Calculations on orthorhombic MnCo4MgAl2 [Pmmm] with r²SCAN+rVV10 (remark: doubtful) yield an average DOS within approximately ±0.2 eV of the Fermi level of 0.412 states/eV per atom, a spin polarisation in the vicinity of the Fermi level of 43.42 % and a highest spin magnetic moment among all atomic sites of 3.161 μB.
Calculations on triclinic C12H19Cl3O3Si2 [P-1] with r²SCAN+rVV10 yield a ΔE_hull of 258 meV atom⁻¹, a crystal binding energy relative to isolated atoms of 4.45 eV atom⁻¹ and a density of 1.53 g/cc.
With r2SCAN, we obtain for tetragonal BeSc2SiN4 [I-42m] a compression modulus of 167 GPa.
With r²SCAN+rVV10, we obtain for orthorhombic H4N2SO2 [Fdd2] an electron mass parallel to the a-axis of 0.51 m₀, an electron effective mass along c of 0.54 m₀ and a me*[010] of 0.55 m₀.
With SevenNet-0+D3(BJ) (machine-learned potential), we obtain for SrCaAg2O4 [C2/m] a S-wave velocity of the polycrystalline material of 2.390 km s⁻¹ and a Debye temperature ΘD from the average sound velocity of 327.9 K.
With r2SCAN, we obtain for tetragonal Zn7Ga [I4/mmm] an unscreened Drude plasma frequency ħω_p of 11.10 eV, a lowest principal unscreened plasma frequency of 10.99 eV, an energy of the lowest plasmon mode of 12.53 eV, a −Re(ε)/Im(ε) at a wavelength of 633 nm of 5.5, a solar absorptivity of the opaque material of 8 % and a daylight transmission at 10 nm thickness of 23 %.
Calculations on hydrogen in an interstitial position in defect chalcopyrite ZnGa2Se4 with r²SCAN with HSE06 band edges yield an E(+/-) - E_VBM of 1.86 eV and an E_CBM - E(+/-) of 0.66 eV.
Calculations on an orthorhombic TiW3(010) slab [Immm] (slab thickness = 4.4 Å) with EAM (force field) yield a surface energy per unit area of 2.13 J/m^2.
With r²SCAN+rVV10 with HSE06 band edges, we obtain for VH2(111) deposited on YScO3(100) (remark: this method failed a lab check: a barrier's change between two metals on one substrate) a Schottky barrier height for electrons of 2.53 eV and a Schottky barrier height for holes of 3.78 eV.
Calculations on trigonal LaAu2Ga2Sn [P-3m1] with r2SCAN yield a PDOS(EF) of lanthanum 5d orbitals per eV per atom of La of 0.58, a PDOS(EF) of lanthanum 4f orbitals per eV per atom of La of 0.11, a PDOS(EF) of gold 5d orbitals per eV per atom of Au of 0.088, a PDOS(EF) of gallium 4s orbitals per eV per atom of Ga of 0.046, a PDOS(EF) of gallium 4p orbitals per eV per atom of Ga of 0.37 and a PDOS(EF) of tin 5s orbitals per eV per atom of Sn of 0.12.
With HSE06, we obtain for Li4FeRhO6 [C2] a computed band-gap energy of 0.69 eV.
With WC, we obtain for monoclinic Ag2In2GeO6 [C2/m] a mean atomic volume of 14.5 Å³ per atom.